Computed values

## NiCuZn [I4mm, no. 107]
PBEsol results
total magnetic moment: 0.00 μB/formula unit

## Mn2VCr3W2O16 [Imm2, no. 44]
HSE06 results
remark: not the ground state
total magnetic moment: 17.00 μB/formula unit

## Ca3Y5Ni4Si8 [Pm, no. 6]
r²SCAN results
magnetic moment: 0.00 μB per formula unit

## 2H-WSeS
r2SCAN+rVV10 results
net magnetic moment: 0.00 μB per formula unit

## BaSrRu2O6 [Imm2, no. 44]
r²SCAN results
remark: another spin order may be lower
magnetic moment: 4.01 μB/formula unit

## FeCo3 [I4/mmm, no. 139]
r²SCAN results
magnetic moment: 8.13 μB/formula unit

## ScRh3Ge2 [P63/mmc, no. 194]
r²SCAN results
magnetic moment per formula unit: 0.00 μB

## LiSrBS3 [Pnma, no. 62]
r²SCAN results
net magnetic moment per formula unit: 0.00 μB

## RbSrAs [P63/mmc, no. 194]
r2SCAN+rVV10 results
total spin moment: 0.00 μB/formula unit

## MgWN2 [R3m, no. 160]
r²SCAN results
magnetic moment: 0.00 μB per formula unit

## Co4Ga3Ge [P4/mmm, no. 123]
PBEsol results
total magnetic moment per formula unit: 1.43 μB

## Ra3Am2MoO9 [P-3m1]
r²SCAN results
total magnetic moment: 12.0 μB/formula unit

## D022 Pd3In
r2SCAN+rVV10 results
magnetic moment: 0.00 μB/formula unit

## Ca7Zn24GeO32 [P1, no. 1]
MS2 results
magnetic moment: 0.00 μB/formula unit

## La2Ti3O9 [Cmmm, no. 65]
r²SCAN results
total magnetic moment: 0.00 μB/formula unit

## C13H13CuN3O3 [P21, no. 4]
r2SCAN+rVV10 results
net magnetic moment: 1.00 μB per formula unit

## Ag4MnAuO5 [Cmcm, no. 63]
PBE+U results
net magnetic moment: 0.00 μB per formula unit

## CoSi [Pmmn]
PBE results
net moment: 0.36 μB/formula unit

## Cu2NiSn [Fm-3m, no. 225]
r2SCAN+D3 results
net moment per formula unit: 0.00 μB

## CsTe2S4 [P21/c, no. 14]
r²SCAN results
magnetic moment: 0.00 μB/formula unit

## RhGa3P2 [C2/m, no. 12]
r2SCAN+rVV10 results
total spin moment per formula unit: 0.00 μB

## SrB2O3F2 [P321, no. 150]
r²SCAN results
net moment per formula unit: 0.00 μB

## CaNi2Ge [P63/mmc]
r²SCAN results
total magnetic moment: 0.00 μB/formula unit

## NbRuCoGa [F-43m]
WC results
remark: other calculations of this phase find no net moment
magnetic moment: 0.99 μB/formula unit

## EuPt5H4 [Cmmm, no. 65]
r²SCAN results
remark: the magnetic order is undecided
magnetic moment: 6.88 μB per formula unit

## MgCo6Ga6 [P6/mmm, no. 191]
PBEsol results
remark: doubtful; another spin order may be lower
net magnetic moment per formula unit: 3.37 μB

## Ag2MgSiTe4 [I-42m, no. 121]
r²SCAN results
total spin moment: 0.00 μB/formula unit

## Rb2Cu3NpF12 [C2, no. 5]
r2SCAN+U+rVV10 results
net moment: 0.00 μB per formula unit

## CsLi3ICl3 [P-62c, no. 190]
PBE results
net moment: 0.00 μB/formula unit

## AgNiCoO4 [Pmn21]
HSEsol results
net magnetic moment: 0.00 μB/formula unit

## BaAlSi [P-6m2, no. 187]
rev-vdW-DF2 results
magnetic moment: 0.00 μB/formula unit

## Mn2Fe5Co [P4mm]
PBEsol results
remark: another spin order may be lower
magnetic moment per formula unit: 14.84 μB